CeIrGe (Pnma)
functional: r2SCAN
Ge-site field-gradient asymmetry parameter: 0.05

Al4SbAs3 (P-43m)
functional: r2SCAN+rVV10
As-site field-gradient asymmetry parameter: 0.00
As quadrupolar coupling constant C_Q (absolute value): 23.5 MHz
highest ν_NQR(As): 11.8 MHz

Hg3SiSe2F6 (P-3m1)
functional: r2SCAN+rVV10
Si-site field-gradient asymmetry parameter: 0.00
principal component of the electric field gradient at the selenium site: -7.30 ×10²¹ V/m²
Se-site field-gradient asymmetry parameter: 0.00
principal component of the electric field gradient at the fluorine site: 11.6 ×10²¹ V/m²
F-site field-gradient asymmetry parameter: 0.20

Ba4TiNb3O12 (Im-3m)
functional: r2SCAN+U
Nb-site field-gradient asymmetry parameter: 0.00
Nb quadrupolar coupling constant C_Q (absolute value): 2.36 MHz
highest ν_NQR(Nb): 0.394 MHz

Cs4(O2)6Cl (Im-3)
functional: r2SCAN
O-site field-gradient asymmetry parameter: 0.81
O quadrupolar coupling constant C_Q (absolute value): 11.3 MHz
highest ν_NQR(O): 3.09 MHz

LiBaAgAs2 (I-4m2)
functional: r2SCAN
Ag-site field-gradient asymmetry parameter: 0.00
principal component of the electric field gradient at the arsenic site: 27.9 ×10²¹ V/m²
As-site field-gradient asymmetry parameter: 0.59
As quadrupolar coupling constant C_Q (absolute value): 210 MHz
highest ν_NQR(As): 111 MHz

C6H16AuBF4N4 (C2/c)
functional: r2SCAN+rVV10
B-site field-gradient asymmetry parameter: 0.98
B quadrupolar coupling constant C_Q (absolute value): 0.020 MHz
highest ν_NQR(B): 0.012 MHz

EuAu3(CN)6·3H2O (P6_3/mcm)
functional: r2SCAN+rVV10
C-site field-gradient asymmetry parameter: 0.06
principal component of the electric field gradient at the oxygen site: -15.0 ×10²¹ V/m²
O-site field-gradient asymmetry parameter: 0.70
O quadrupolar coupling constant C_Q (absolute value): 9.28 MHz
highest ν_NQR(O): 2.58 MHz